Q: What does r²SCAN give for Tl2AgF6 (#136)?
A: The reflectance at a wavelength of 450 nm is 2 %, the reflectance at a wavelength of 550 nm is 12 %, the reflectance at a wavelength of 633 nm is 7 % and the reflectance at a wavelength of 650 nm is 7 %.